DFT results

Q: What does DFT (r2SCAN) give for KCr24S36 (P-3m1)?
A: The percentage of total facet area from the dominant form in the equilibrium morphology is 85 %, the flatness of the minimum-surface-energy crystal shape is 11.74 and the elongation of the equilibrium crystal shape is 1.